{"compound": "VRu3", "space_group": "Pm-3m, #221", "method": "OFR2", "cell volume (4 atoms) [Å³]": 53.40}
{"compound": "W2MoReS8", "space_group": "Pm, #6", "method": "LDA", "cell volume [Å³]": 206.0, "number of atoms in the cell": 12}
{"compound": "LuAuSnS3", "space_group": "Cmcm, #63", "method": "r²SCAN", "cell volume (24 atoms) [Å³]": 567.0}
{"compound": "Al5As2P3", "space_group": "R3m, #160", "method": "GFN1-xTB (tight binding)", "cell volume (hexagonal axes) [Å³]": 644.6, "number of formula units Z": 3, "volume per atom [Å³]": 21.49}